DFT results

cubic Co₂FeAl(110)/cubic CdS(110)
functional: r2SCAN+rVV10
shortest distance across: 2.21 Å
interface dipole: 0.358 eV